Computed values

GaAl3P3Bi (Cm) was studied in SevenNet-l3i5 (machine-learned potential), where its cell volume equals 373.8 Å³ and its number of formula units Z equals 2.
Within rev-vdW-DF2, ZrHf2Se5Te (P3m1) is found to have a conventional cell volume (9 atoms) of 231.5 Å³ and a volume per atom of 25.72 Å³.
Within GGA-PBEsol, Sn3TiS6Se2 (C2) is found to have a cell volume (Z = 2) of 554.8 Å³.
Within r²SCAN, SnLi6GeSb6Te14 (R3) is found to have a unit-cell volume (hexagonal axes) of 2460 Å³ and a number of atoms in the cell of 84.
CaMg2NBi (P4/mmm) was studied in DFT-LDA, where its cell volume V equals 91.25 Å³ and its number of formula units Z equals 1.
Within r²SCAN, Ti2CBi (P63/mmc) is found to have a volume of the unit cell of 127.2 Å³ and a number of formula units Z of 2.
Within GGA-PBEsol, intermetallic HfZr3Co4 (Pmmm) is found to have a conventional cell volume of 122.6 Å³, a number of formula units Z of 1 and a volume per atom of 15.32 Å³.
Within AM05, BaGa4Si3 (P4/mmm) is found to have a unit cell volume of 158.5 Å³, a number of formula units Z of 1 and a volume per atom of 19.81 Å³.
Within HSE12+SOC, intermetallic LaPdSn2 (Cmcm) is found to have a cell volume V (16 atoms) of 399.2 Å³ and a volume per atom of 24.95 Å³.
intermetallic Pt4Cu (I4/m) was studied in EAM (force field), where its volume of the conventional unit cell equals 141.5 Å³, its number of atoms in the cell equals 10 and its volume per atom equals 14.15 Å³.
Cd2Zn3SeTe4 (Imm2) was studied in DFT-LDA, where its unit-cell volume (20 atoms) equals 565.2 Å³.
Hf2Ir2BiSb (P-4m2) was studied in SCAN+rVV10, where its cell volume V equals 123.9 Å³ and its number of formula units Z equals 1.
Be2ZnSi3N6 (C2) was studied in r²SCAN, where its volume of the unit cell equals 214.6 Å³ and its number of atoms in the cell equals 24.
SnGeSTe (R3m) was studied in r²SCAN, where its conventional cell volume (hexagonal axes) equals 322.7 Å³ and its number of formula units Z equals 3.
Within PET-OMat-S (machine-learned potential), multilayer Ti3C2 MXene is found to have a conventional cell volume of 123.6 Å³ and a number of atoms in the cell of 10.
L12 FePd3 (Pm-3m) was studied in r²SCAN, where its volume of the conventional unit cell equals 57.66 Å³ and its number of atoms in the cell equals 4.
Within LDA+SOC, Fr2KH3 (francium potassium hydride) (I4/mmm) is found to have a unit cell volume of 319.2 Å³ and a number of formula units Z of 2.
K2TeO4 (I4/mmm) was studied in GGA-PBEsol, where its volume of the unit cell (Z = 2) equals 209.4 Å³ and its volume per atom equals 14.96 Å³.
Within GGA-PBEsol, GeSiO4 (C2/m) is found to have a volume of the unit cell (24 atoms) of 229.3 Å³ and a volume per atom of 9.555 Å³.
Ta2Sr2K2Cs3O8F3 (C2/m) was studied in r²SCAN, where its unit-cell volume equals 943.2 Å³ and its number of atoms in the cell equals 40.
Ag3GeO4 (P-43n) was studied in r²SCAN, where its volume of the conventional unit cell (Z = 2) equals 219.4 Å³ and its volume per atom equals 13.71 Å³.
Within BEEF-vdW, La2RuP (Amm2) is found to have a volume of the conventional unit cell (Z = 2) of 193.7 Å³.
Within GGA-PBEsol, PtCoWTiSi4 (Cm) is found to have a cell volume of 439.1 Å³, a number of formula units Z of 4 and a volume per atom of 13.72 Å³.
BaYTe2 (R3m) was studied in r2SCAN+rVV10, where its volume of the unit cell (hexagonal axes, Z = 3) equals 419.0 Å³.
Within PET-OMAD-S (machine-learned potential), Hg2P3Cl (C2/c) is found to have a conventional cell volume (Z = 4) of 516.9 Å³.
MnCoSi (P-62m) was studied in r²SCAN, where its unit cell volume equals 107.8 Å³, its number of formula units Z equals 3 and its volume per atom equals 11.98 Å³.
Within HISS, AuSbAs2 (I-42d) is found to have a unit cell volume (Z = 4) of 422.5 Å³ and a volume per atom of 26.41 Å³.
Within PET-MAD-S 1.6 (machine-learned potential), rock-salt yttrium monosulfide (Fm-3m) is found to have a unit-cell volume (Z = 4) of 169.4 Å³.
Within SevenNet-l3i5 (machine-learned potential), intermetallic NbIr4Al5 (P4/mmm) is found to have a unit cell volume of 145.1 Å³ and a number of atoms in the cell of 10.
Rb2NaCrF6 (rubidium sodium chromium fluoride) (Fm-3m) was studied in PBE+U, where its unit cell volume (40 atoms) equals 634.4 Å³ and its volume per atom equals 15.86 Å³.
V2Ti3Hf2N7 (vanadium titanium hafnium nitride) (R3m) was studied in GGA-PBEsol, where its unit cell volume (hexagonal axes, 42 atoms) equals 405.7 Å³.
Within HSE, YCuSe2 (yttrium copper selenide) (P3m1) is found to have a unit cell volume (Z = 1) of 93.73 Å³ and a volume per atom of 23.43 Å³.